| Formula | Space group | Method | Result |
|---|---|---|---|
| Cs4Ag2SbP | Amm2 | r²SCAN+rVV10 | single-crystal elastic constant C44 1.8 GPa; single-crystal elastic constant C55 15.0 GPa; single-crystal elastic constant C66 4.3 GPa |
| Bi5InLa2 | #65 | r²SCAN+rVV10 | single-crystal elastic constant C11 70.0 GPa; single-crystal elastic constant C12 49.8 GPa; single-crystal elastic constant C13 51.8 GPa; single-crystal elastic constant C22 65.5 GPa; single-crystal elastic constant C23 53.3 GPa; single-crystal elastic constant C33 66.0 GPa |
| (C6H8N4)Cl2 | #12 | r²SCAN+rVV10 | single-crystal elastic constant C44 8.2 GPa; single-crystal elastic constant C55 15.5 GPa; single-crystal elastic constant C66 12.6 GPa; single-crystal elastic constant C15 -11.6 GPa; single-crystal elastic constant C25 -7.9 GPa; single-crystal elastic constant C35 -7.2 GPa |
| AlMg2Sr | #63 | DFT (r2SCAN) | single-crystal elastic constant C44 17.0 GPa; single-crystal elastic constant C55 42.1 GPa; single-crystal elastic constant C66 25.1 GPa |